Computed values

According to PBEsol, Cs4ZnP2 (R-3m) has a formation energy of -0.39 eV/atom. According to PET-OMAD-S (machine-learned potential), CaInCl3 (R3m) has a formation energy of -1.75 eV/atom. At the r²SCAN level, monoclinic PtRh2Ni6 (C2/m) shows a formation energy of -0.02 eV/atom. According to PBEsol, CaRhN (P4/mmm) has a formation energy of -0.67 eV/atom.